Computed values

Ba$_2$SiS$_4$ (space group P2$_1$/m, #11) by r2SCAN+rVV10 → formation energy from the elements -1.9 eV per atom
SrMgSb$_2$ (space group I4/mmm, #139) by r2SCAN+rVV10 → formation energy from the elements -0.9 eV per atom
Sc$_5$Ti (space group Cmmm, #65) by r2SCAN → formation energy from the elements 0.1 eV per atom
Pd$_8$Ga$_2$Ge (space group Immm, #71) by r2SCAN → formation energy from the elements -0.5 eV per atom
SrTaO$_2$N (space group Ama2, #40) by r2SCAN → formation energy from the elements -2.7 eV per atom
BaMgTe$_2$ (space group I-42d, #122) by HSE06+D3 → formation energy from the elements -1.4 eV per atom
Ba$_3$NiSb$_2$O$_9$ (space group P6$_3$mc, #186) by LDA → formation energy from the elements -2.3 eV per atom
SrSe$_2$Te (space group P-42$_1$m, #113) by PBEsol → formation energy from the elements -1.0 eV per atom
HfW$_2$NbSi$_4$ (space group Pm, #6) by PBEsol → formation energy from the elements -0.4 eV per atom
Ga3SeS2 (space group Cm), sheet, 1 layer by TM (remark: doubtful: it includes the strain energy of another functional's geometry) → formation energy from the elements -0.6 eV per atom
Ba$_2$Cr$_2$Ti$_4$O$_{13}$ (space group C2/m, #12) by r2SCAN → formation energy from the elements -3.2 eV per atom
Ni$_6$ScO$_8$ (space group Fm-3m, #225) by r2SCAN → formation energy from the elements -1.5 eV per atom
Sr2MgPuS5 (space group Cmc21) by r2SCAN → formation energy from the elements -2.0 eV per atom
TiIrCu$_4$ (space group F-43m, #216) by r2SCAN → formation energy from the elements -0.2 eV per atom
Tl$_2$PbSiO$_4$ (space group Pmn2$_1$, #31) by r2SCAN+rVV10 → formation energy from the elements -1.7 eV per atom
LaMg$_4$Ni (space group Pmma, #51) by r2SCAN → formation energy from the elements -0.1 eV per atom